Simulation summary

According to SCAN, the Co-Ir compound CoIr7 [Fm-3m, cubic] (remark: doubtful: it includes the strain energy of another functional's geometry) has a formation energy per atom of 0.01 eV per atom.
According to r2SCAN+rVV10, Sn3O5 [P2/m] has a formation energy per atom of -1.79 eV per atom.
According to r2SCAN+U, MnTaNbO6 [P21212] has a formation energy per atom of -2.93 eV per atom.
At the DFT-r2SCAN level, the Sc-Rh compound Sc8Rh [I4/mmm, tetragonal] shows a formation energy per atom of -0.14 eV per atom.
At the DFT-r2SCAN level, the magnesium palladium silicide Mg5PdSi [P4/mmm, tetragonal] shows a formation energy per atom of -0.26 eV per atom.
In the lab, ZnSiO3 (phase not stated) shows a formation enthalpy of -1260 kJ/mol, or -2.612 eV/atom (298 K). At the DFT-r2SCAN level, ZnSiO3 [Fmmm, orthorhombic] shows a formation energy per atom of -2.31 eV per atom.
At the r2SCAN+rVV10 level, the yttrium niobium oxide YNbO3 [P21, monoclinic] (no spin) shows a formation energy per atom of -3.38 eV per atom.
At the DFT-r2SCAN level, ZnPtTeO6 [P-31c, trigonal] shows a formation energy per atom of -1.05 eV per atom.